DFT results

formula	space group	theory	result
K8SeS3	Pm-3m	AM05	volume of the conventional unit cell 420.3 Å³; number of formula units Z 1
UO<sub>2</sub>Cl	No. 63	r²SCAN+rVV10	volume of the conventional unit cell 305.6 Å³; number of atoms in the cell 16
CrTeBr	P-1	rVV10	cell volume (6 atoms) 161.7 Å³
C7H9BrClNO4	P-1	r²SCAN+rVV10	cell volume V 485.8 Å³; number of atoms in the cell 46
MgZn<sub>5</sub>Te<sub>2</sub>Se<sub>4</sub>	No. 8	r2SCAN	cell volume 606.6 Å³; number of atoms in the cell 24; volume per atom 25.28 Å³
B3 AlP	-	PET-MAD-S 1.6 (machine-learned potential)	conventional cell volume (8 atoms) 164.2 Å³
In<sub>8</sub>GaSn<sub>2</sub>	No. 71	r2SCAN	unit-cell volume (22 atoms) 586.3 Å³
KMgSb	P4/nmm	PBEsol	cell volume 185.6 Å³; number of formula units Z 2
monoclinic AlGaO3	C2/m	MACE-MPA-0+D3(BJ) (machine-learned potential)	unit-cell volume 204.1 Å³; number of formula units Z 4
Ga<sub>2</sub>AlSbAs<sub>2</sub>	No. 119	PET-OMat-S (machine-learned potential)	cell volume (12 atoms) 308.3 Å³
α-Bi<sub>2</sub>Se<sub>3</sub>	-	rVV10	cell volume (hexagonal axes) 449.2 Å³; number of atoms in the cell 15
Zn<sub>3</sub>Re<sub>4</sub>O<sub>17</sub>	No. 164	r2SCAN	cell volume V (24 atoms) 456.0 Å³